With DFT (r2SCAN), we obtain for RbCoUS3 (Cmcm, no. 63) an atomization energy per atom of 4.76 eV per atom and a D_calc of 5.28 g/cm^3.
Calculations on La2SF4 (R-3m) (at 300 K) with DFT (r2SCAN) yield a cubic-to-harmonic force ratio in percent at classical thermal displacements of 16, a % of heat-carrying phonon scattering from 4ph processes of 9 and a coherence contribution to lattice thermal conductivity in percent of 12.
With DFT (r2SCAN), we obtain for Y2IrPdSi4 (Amm2, no. 38) an average Bader volume per Y atom of 15.3 Å3, an average Bader volume per Ir atom of 25.9 Å3, an average Bader volume per Pd atom of 21.3 Å3 and an average Bader volume per Si atom of 16.4 Å3.
Calculations on CmPd3 (Pm-3m, no. 221) with DFT (r2SCAN) yield a ΔE_f with SOC of -0.831 eV per atom and a N(E_F) with SOC of 0.27 per eV per atom.
Calculations on cubic antiperovskite Rb3OBr with r2SCAN + SOC (remark: The undoped crystal's own electrons and holes change the coefficient by 10 μV/K or more up to 10¹⁸ per cm³ at 600 K and up to 10¹⁹ at 900 K, and the second set's often at heavier doping and lower temperature too. Those values, of which some even have their sign reversed, hang on the gap, and on giving electrons and holes the same relaxation time. r2SCAN usually makes a gap too narrow. HSE06 gives these bands a gap of 1.61 eV) yield a thermopower S (undoped, T = 600 K) of -366 μV/K and a thermopower S (undoped, T = 900 K) of -233 μV/K.
With hybrid DFT (HSE06), we obtain for Ba2Ag4BiAs3 (P-4m2, no. 115) a theoretical E_gap with SO coupling of 0.00 eV.
With r2SCAN+rVV10, we obtain for Fr2U3S8 (C2/m, no. 12) an electric field gradient V_zz at Fr of -20.3 ×10²¹ V/m² and a Fr quadrupolar asymmetry parameter η_Q of 0.25.
With DFT (r2SCAN), we obtain for thoreaulite (SnTa2O6) a ΔE_hull of 0.0 meV per atom, an atomization energy per atom of 6.77 eV per atom, a D_calc of 8.20 g/cm^3 and a ΔE_f with SOC of -2.736 eV per atom.
Calculations on antiperovskite Ti3TlN with DFT (r2SCAN) yield an electric field gradient V_zz at N of -1.53 ×10²¹ V/m², a N quadrupolar asymmetry parameter η_Q of 0.00, a size of the N NMR quadrupolar coupling C_Q of 0.756 MHz and a highest nuclear quadrupole resonance frequency of nitrogen of 0.567 MHz.
Calculations on ordered Cs0.5K1.5TlCl3 (C2/m, no. 12) with hybrid DFT (HSE06) yield a theoretical minimum vertical gap between the valence and conduction bands of 5.06 eV, a theoretical E_gap with SO coupling of 4.83 eV and a theoretical minimum vertical band gap in the presence of SOC of 4.83 eV.
With r2SCAN+rVV10, we obtain for SrAg4Ga2 (I4/mmm, no. 139) a flatness of the equilibrium crystal shape of 1, an elongation ratio of the Wulff shape of 1.17 and an equilibrium crystal shape (ECS) sphericity Ψ of 0.97.
Calculations on Cd3O2(SO4) (P-1, no. 2) with DFT (r2SCAN) yield a volume of 14.0 Å³ per atom.
Calculations on Sr vacancy in Sr2Bi2O2S3 (C2/m) with hybrid DFT (HSE06) yield a (+4/−2) level relative to the valence band maximum of 0.82 eV and a (+4/−2) level's depth below the conduction band minimum of 1.25 eV.
Calculations on Ni3Fe8TeO18 (P3, no. 143) with r2SCAN+U (remark: the magnetic order is undecided) yield a total magnetic moment per atom of 0.07 μB/atom.
With DFT (r2SCAN), we obtain for BaPt2O6 (P-31m, no. 162) a size of the spin moment per platinum atom with spin-orbit interaction included of 0.28 μB and a size of the spin moment per oxygen atom with spin-orbit interaction included of 0.15 μB.
With DFT (r2SCAN), we obtain for Zr2TiNbN (P4/mmm) a modulus of rigidity (G) of 86.4 GPa, a Young's modulus E of 220 GPa, a Poisson's ratio of 0.28, a D_calc of 6.63 g/cm^3, a K of 163 GPa and a universal elastic anisotropy (A_U) of 0.03.
Calculations on K3Tl3CaI8 (R-3m) with r2SCAN+rVV10 yield a ΔE_hull of 27 meV per atom, an atomization energy per atom of 2.89 eV per atom, a D_calc of 4.42 g/cm^3 and a ΔE_f with SOC of -1.271 eV per atom.
With hybrid DFT (HSE06), we obtain for Rb7O2BrCl2 (Imm2, no. 44) a theoretical minimum vertical gap between the valence and conduction bands of 2.15 eV and a theoretical E_gap with SO coupling of 2.03 eV.
With DFT (r2SCAN), we obtain for Ti5Ir7 (P-3m1, no. 164) a theoretical E_gap of 0.00 eV.
With PET-OMat-S (machine-learned potential), we obtain for ZrCu2Ni2In (P-4m2, no. 115) a c44 of 71.08 GPa, a Voigt-Reuss-Hill Poisson ratio ν_VRH of 0.315, a polycrystalline longitudinal sound velocity of 4.961 km s⁻¹, a polycrystalline transverse sound velocity of 2.577 km s⁻¹ and a θ_D^el of 353.9 K.
With DFT (r2SCAN), we obtain for Sc4Sb3Se (Cmmm, no. 65) (remark: metallic, and in good metals electrons carry most of the heat) a Wiedemann–Franz estimate of κ_e at T = 300 K of 33 W/m-K, a K/G of 1.61, a speed of longitudinal sound waves of 5.00 km s⁻¹, a v_t of 2.91 km s⁻¹, a mean acoustic wave velocity of 3.23 km s⁻¹, a characteristic Debye temperature Θ of 333 K and a minimum lattice contribution to the thermal conductivity of 0.72 W/m-K.
Calculations on CeMn2Si2C (P4/mmm, no. 123) (element: C) with DFT (r2SCAN) yield a mean screening shift of the C 1s core level of -1.60 eV.
Calculations on Y2CoRhGa (Imm2, no. 44) with DFT (r2SCAN) yield a D(E_F) of 0.55 per eV per atom.
With r2SCAN+rVV10, we obtain for Tl2InSbCl6 (R3, no. 146) a ΔE_hull of 141 meV per atom, an atomization energy per atom of 2.91 eV per atom, a D_calc of 4.77 g/cm^3 and a ΔE_f with SOC of -1.064 eV per atom.